Simulation summary

We ran GGA-PBEsol on the Zr-Cd compound ZrCd$_2$ (#141) and found that its volume of the unit cell is 495.0 Å³, its number of formula units Z is 8 and its volume per atom is 20.63 Å³.
When cesium lanthanum bismuth telluride (Cs$_2$LaBiTe$_4$) (#10) is calculated with r²SCAN, the volume of the unit cell is 342.4 Å³ and the number of atoms in the cell is 8.
We ran PET-MAD-S 1.6 (machine-learned potential) on TaNbC2 (P-3m1) and found that its volume of the unit cell is 134.7 Å³, its number of atoms in the cell is 12 and its volume per atom is 11.23 Å³.
We ran PET-OMat-S+D3(BJ) (machine-learned potential) on I6Na2U (No. 148) and found that its volume of the unit cell (hexagonal axes, 27 atoms) is 1043 Å³.
When LaAlO3 (Imma) is calculated with SevenNet-0 (machine-learned potential), the volume of the unit cell (20 atoms) is 222.9 Å³.
We ran HSE on Ac$_6$P$_5$RbTe$_2$ (#166) and found that its volume of the unit cell (hexagonal axes, 42 atoms) is 1433 Å³.
We ran HSE12 on the Ta-Rh-Pd-Ag compound TaRhPdAg (#47) and found that its volume of the unit cell (4 atoms) is 61.89 Å³.
When cubic spinel cadmium chromite is calculated with r²SCAN+U, the volume of the unit cell (Z = 8) is 641.2 Å³.
When AlIn$_2$P$_2$Sb (#44) is calculated with GGA-PBEsol, the volume of the unit cell is 317.3 Å³, the number of atoms in the cell is 12 and the volume per atom is 26.44 Å³.
We ran SevenNet-0 (machine-learned potential) on silver (Ag) (#229) and found that its volume of the unit cell (2 atoms) is 36.21 Å³.
We ran r²SCAN on rhodium zinc arsenide (Rh$_4$Zn$_3$As) (#123) and found that its volume of the unit cell (Z = 1) is 107.4 Å³ and its volume per atom is 13.42 Å³.
We ran PET-OMat-S (machine-learned potential) on barium palladium gold phosphide (Ba$_2$PdAuP$_2$) (#38) and found that its volume of the unit cell (12 atoms) is 308.1 Å³.
When barium iodide (BaI$_2$) (#225) is calculated with r²SCAN, the volume of the unit cell is 576.6 Å³ and the number of atoms in the cell is 12.
We ran HSE on the Ta-Nb-Os-Rh compound Ta$_2$NbOs$_3$Rh$_6$ (#12) and found that its volume of the unit cell (Z = 2) is 345.3 Å³ and its volume per atom is 14.39 Å³.
We ran r²SCAN on magnesium molybdenum nitride (Mg$_3$MoN$_4$) (#31) and found that its volume of the unit cell is 204.5 Å³, its number of formula units Z is 2 and its volume per atom is 12.78 Å³.
We ran HSE on Ga$_4$Sb$_2$SnTe (#121) and found that its volume of the unit cell (Z = 2) is 472.0 Å³ and its volume per atom is 29.50 Å³.